1. Ba3ThTl2Sn6 (space group P-3m1): vdW-DF-cx unit cell volume 392.5 Å³, number of formula units Z 1
2. wurtzite AlSb (space group P63mc): DFT (PBEsol) unit cell volume 117.3 Å³, number of formula units Z 2, volume per atom 29.32 Å³
3. Cs4NiPtAs4 (space group Pnnm): DFT (r2SCAN) unit cell volume 667.0 Å³, number of formula units Z 2
4. TaMo3N4 (space group P-6m2): DFT (PBEsol) unit cell volume (Z = 1) 80.15 Å³
5. GeBi2Se2Te2 (space group Imm2): DFT (PBEsol) unit cell volume (Z = 2) 433.6 Å³
6. RbNp(AsO4)2 (space group R-3): r2SCAN+U unit cell volume (hexagonal axes, Z = 3) 629.3 Å³
7. Mg7Ga2Al2 (space group P-1): DFT (r2SCAN) unit cell volume 228.1 Å³, number of formula units Z 1
8. B8C4SeS3 (space group C2): hybrid DFT (HSE06) unit cell volume 286.5 Å³, number of formula units Z 2, volume per atom 8.953 Å³
9. SnGe5Si4 (space group I-4): hybrid DFT (HSE06) unit cell volume 452.2 Å³, number of formula units Z 2, volume per atom 22.61 Å³
10. InGa4As2Sb3 (space group I-4m2): DFT (PBEsol) unit cell volume 545.7 Å³, number of formula units Z 2, volume per atom 27.29 Å³
11. GeSi6C6Sn (space group R3m): MACE-MPA-0 (machine-learned potential) unit cell volume (hexagonal axes) 521.6 Å³, number of formula units Z 3
12. InV2CoH6 (space group Amm2): DFT (PBE) unit cell volume (20 atoms) 159.7 Å³